Simulation summary

| Formula | Space group | Theory | Result |
|---|---|---|---|
| As1 K1 Sn1 | P6₃mc, #186 | optB86b-vdW | unit cell volume 187.9 Å³; number of atoms in the cell 6 |
| C2 Fe5 Mn5 Si2 | Cmcm, #63 | DFT (PBE) | volume of the unit cell (Z = 4) 576.8 Å³ |
| Na4 Pa1 Sc3 Se8 | R-3m, #166 | r2SCAN meta-GGA | volume of the unit cell (hexagonal axes) 1147 Å³; number of formula units Z 3 |
| Bi1 Tl4 | R-3m, #166 | r2SCAN meta-GGA | conventional cell volume (hexagonal axes, 15 atoms) 460.2 Å³ |